{"compound": "tetragonal LiSiBO4", "space_group": "#82", "method": "AFQMC on cohesion (with the RPA's size correction)", "atomisation energy per atom calculated with AFQMC [eV/atom]": 6.18, "correlation share of E_coh [%]": 29}